First-principles data

GaAlAs2 (P3m1) was studied in DFT (PBE), where its cell volume V equals 94.63 Å³, its number of formula units Z equals 1 and its volume per atom equals 23.66 Å³.
Within r2SCAN+D3(BJ), yttrium niobate (YNbO4) (P2/c) is found to have a cell volume V of 145.2 Å³ and a number of atoms in the cell of 12.
Within DFT-LDA, SnPBr (P3m1) is found to have a cell volume V of 74.91 Å³ and a number of formula units Z of 1.
CdGa2 (I4/mmm) was studied in DFT (PBEsol), where its cell volume V (6 atoms) equals 113.8 Å³.
ordered Zr0.5Ti0.5O2 (P2_1) was studied in DFT (PBEsol), where its cell volume V equals 126.7 Å³, its number of atoms in the cell equals 12 and its volume per atom equals 10.56 Å³.
BaCuTe2 (P2_1/c) was studied in r2SCAN+rVV10, where its cell volume V (Z = 4) equals 469.9 Å³.
Within r2SCAN+rVV10, RbAuS2 (P4/mbm) is found to have a cell volume V (8 atoms) of 207.5 Å³.
Within HSE06 hybrid DFT, rock salt cadmium selenide is found to have a cell volume V of 183.9 Å³ and a number of atoms in the cell of 8.
Within r2SCAN+rVV10, VS3 (P21/m) is found to have a cell volume V of 142.5 Å³ and a number of formula units Z of 2.
Y3AsO6 (P-1) was studied in r2SCAN+rVV10, where its cell volume V equals 302.0 Å³ and its number of formula units Z equals 2.
Within r2SCAN meta-GGA, Ta11TcGe24 (Pmmm) is found to have a cell volume V of 574.2 Å³ and a number of atoms in the cell of 36.
La2MgZnN (P4/mmm) was studied in DFT-LDA, where its cell volume V equals 106.3 Å³ and its number of atoms in the cell equals 5.